First-principles data

Crystal	Method	Remark	Result
cubic C(110) on InGaAs2(100) [zincblende (110)]	r²SCAN+rVV10 with HSE06 band edges	-	hole barrier from C into InGaAs2 -0.47 eV; electron barrier from InGaAs2 into C 4.27 eV
BeSiN2(100) on ZrSiO4(110)	r²SCAN+rVV10 with HSE06 band edges	-	hole barrier from BeSiN2 into ZrSiO4 3.50 eV; electron barrier from ZrSiO4 into BeSiN2 3.51 eV
InGaP2(100) [zincblende (110)] on AlGaAs2(112) [zincblende (110)], lattice match 4	r²SCAN+rVV10	not checked against measurements	hole barrier from InGaP2 into AlGaAs2 -0.07 eV; electron barrier from AlGaAs2 into InGaP2 -0.06 eV
PbTe(110) on trigonal Si3N4(10-10)	r²SCAN+rVV10 with HSE06 band edges	-	hole barrier from PbTe into Si3N4 1.81 eV